Computed values

RhSbSe (space group P213); r2SCAN; average LO phonon energy: 26 meV
YNbPt2Sn2 (space group Pmn21); r2SCAN; average LO phonon energy: 21 meV
ordered Mg<sub>0.75</sub>Hg<sub>0.25</sub>S (space group Pmn2<sub>1</sub>, orthorhombic); r2SCAN; average LO phonon energy: 36 meV
alpha-YSF; r2SCAN; average LO phonon energy: 46 meV
Ge2SeS (space group Pmc21); r²SCAN+rVV10 and r²SCAN; average LO phonon energy: 29 meV
Cu<sub>2</sub>ZnSiS<sub>4</sub> (space group Pmn2<sub>1</sub>, orthorhombic); r2SCAN; average LO phonon energy: 40 meV
scheelite LaNbO<sub>4</sub>; r2SCAN; average LO phonon energy: 61 meV